Calculated properties

Compound  Symmetry  Theory  Remark  Result
Ni2Te2Y5  Cmcm  GGA-PBE  -  total spin moment 0.00 μB/formula unit
CaHf15O31  P1  r²SCAN  -  net magnetic moment 0.00 μB per formula unit
Cr5Li4O16Ti3  Cm  r2SCAN+U  -  total magnetization 14.0 μB per formula unit
copper cobalt sulfide  Fd-3m  GGA-PBE  -  total magnetization 0.00 μB per formula unit
HfO6RuSr2  P4/mcc  GGA-PBE  another spin order may be lower  total magnetic moment 2.0 μB/formula unit
SrYGa3O7  Cmm2  r²SCAN  -  total magnetic moment per formula unit 0.00 μB
Mg3Rh4Sn  Im-3m  r²SCAN  -  net moment per formula unit 0.00 μB
Cr4CuInS8  R3m  r²SCAN  -  total magnetic moment 12.00 μB/formula unit
Cl2F2V  P2/c  r2SCAN+D3(BJ)  -  magnetic moment per formula unit 1.0 μB
cadmium selenide  P3_221  vdW-DF-cx  -  total magnetic moment per formula unit 0.00 μB
F6KLuPb  P31c  GGA-PBE  -  magnetic moment per formula unit 0.00 μB
AlCoFe2  P4/mmm  PW91  another spin order may be lower  total magnetic moment 5.48 μB per formula unit
O32PbZr15  P1  PBE0  -  total spin moment per formula unit 0.00 μB
Hg2O27W9  Cmc2_1  HSE  -  magnetic moment 0.00 μB per formula unit
Ca2Pt4Al3  Cmce  r²SCAN  -  magnetic moment 0.00 μB/formula unit
Fe3Rh5  Cmmm  r²SCAN  the magnetic order is undecided  total spin moment 13.23 μB/formula unit
FeMoO7V  P-1  r2SCANh  -  net magnetic moment 0.00 μB per formula unit
KO3Ru  P2_1/m  TPSS  another spin order may be lower  total magnetic moment per formula unit 1.00 μ_B
Zr2SiAsSeS  P-4m2  r²SCAN  -  net moment per formula unit 0.00 μB
Pt3Se8V  P2/m  LDA  another spin order may be lower  net moment per formula unit 1.44 μB
FeIrP6  C2/m  r²SCAN  the magnetic order is undecided  total magnetic moment per formula unit 0.84 μ_B
CaN2Sn  Pna2_1  HSE  -  total spin moment 0.00 μB/formula unit
Br3RbSc  P6_3/mmc  r2SCAN+rVV10  -  magnetic moment 0.00 μB/formula unit
MnRh2Ti  P4/mmm  MS0  not the ground state  total magnetization 4.65 μB per formula unit
Gd5Si3  P63/mcm  optB86b-vdW  -  net magnetic moment 36.97 μB per formula unit
I6Na2Te  Fddd  r2SCAN+rVV10  -  total spin moment per formula unit 0.00 μB
Co16Ru47Zn  Cm  r²SCAN  the magnetic order is undecided  net magnetic moment 0.32 μB/formula unit
scheelite-type europium(II) molybdate  -  HSE  the magnetic order is undecided  total magnetic moment per formula unit 7.00 μB
Mg3NiO4  Cmmm  vdW-DF-cx+U+SOC  other calculations of this phase find no net moment  net magnetic moment 2.00 μB/formula unit
CdCu2SnTe4  I-4  r2SCAN+rVV10  -  total magnetic moment per formula unit 0.00 μB
Tl3PbSe4  Pm-3m  r²SCAN  -  total spin moment 0.00 μB/formula unit
LiO8V4  P1  r2SCAN+U  -  net magnetic moment 5.00 μB/formula unit